- Ca3DySb3 in Cc, No. 9: r²SCAN+rVV10 hole mass (along b) 0.27 m_e, hole mass (at 7° from a) 0.29 m_e, hole mass (at 7° from the normal to the ab plane) 0.30 m_e
- TeF4 (tellurium tetrafluoride) in C2/c, No. 15: r²SCAN+rVV10 hole mass (along c) 1.0 m_e, hole mass (normal to the bc plane) 21 m_e
- La6O8Se in R-3, No. 148: r2SCAN hole mass (in the ab plane) 3.9 m_e, hole mass (along c) 2.6 m_e
- CsRbPtF6 in P-31c, No. 163: r2SCAN hole mass (in the ab plane) 41 m_e, hole mass (along c) 22 m_e
- C11H13NO3S in P-1, No. 2: r²SCAN+rVV10 hole mass (at 13° from b) 37 m_e
- MgAl2O4 (magnesium aluminate) in P3m1, No. 156: r2SCAN hole mass (in the ab plane) 4.7 m_e
- ordered Rb0.5Li0.5NdSe2 in Cmcm, No. 63: r²SCAN+rVV10 hole mass (along c) 0.53 m_e, hole mass (along a) 2.3 m_e, hole mass (along b) 3.5 m_e
- Cs3K2NpO6 in C2/m, No. 12: r2SCAN hole mass (at 4° from the normal to the ab plane) 1.9 m_e, hole mass (at 4° from a) 4.0 m_e, hole mass (along b) 6.9 m_e
- PbMnNpO5 in P-1, No. 2: r²SCAN+U hole mass (at 13° from [01−1]) 3.9 m_e, hole mass (at 6° from [011]) 8.5 m_e, hole mass (at 11° from the normal to the bc plane) 9.6 m_e
- YPuNBr3 in C2/m, No. 12: r²SCAN+rVV10 hole mass (along b) 27 m_e
- ordered Mg0.5Zn0.5MoN2 in P-3m1, No. 164: r2SCAN hole mass (in the ab plane) 0.60 m_e, hole mass (along c) 0.94 m_e
- CaLuCuSe2S in Cmcm, No. 63: r2SCAN hole mass (along a) 0.73 m_e, hole mass (along c) 1.0 m_e, hole mass (along b) 1.3 m_e
- AuO in P21/c, No. 14: r2SCAN hole mass (at 2° from the normal to the ab plane) 0.55 m_e, hole mass (along b) 0.79 m_e, hole mass (at 2° from a) 2.4 m_e
- AgMgCr2O8 in C2/m, No. 12: r2SCAN hole mass (at 6° from the normal to the bc plane) 5.1 m_e, hole mass (at 6° from c) 12 m_e, hole mass (along b) 38 m_e
- PbBeSiO4 in Cm, No. 8: r2SCAN hole mass (along b) 0.75 m_e, hole mass (at 11° from the normal to the ab plane) 2.5 m_e, hole mass (at 11° from a) 11 m_e
- KAgS in Pnma, No. 62: r²SCAN+rVV10 hole mass (along b) 0.40 m_e, hole mass (along c) 7.6 m_e